Computed values

- Al2EuFe3 (P6/mmm, #191): PBE+U (remark: another spin order may be lower) magnetic moment 1.10 μB/formula unit
- CuIn8Tc2 (P4/mmm, #123): DFT-PBEsol magnetic moment 0.00 μB/formula unit